Calculated properties

Pd4AuGaP [P4/mmm, no. 123]
functional: DFT (PBEsol)
lowest optical phonon at the zone centre (negative if imaginary): 79.16 cm⁻¹

PbBi2TiO6 [R3, no. 146], on the lattice of PbBi2ZrO6
functional: MACE-MPA-0 (machine-learned potential)
lowest optical phonon at the zone centre (negative if imaginary): 57.58 cm⁻¹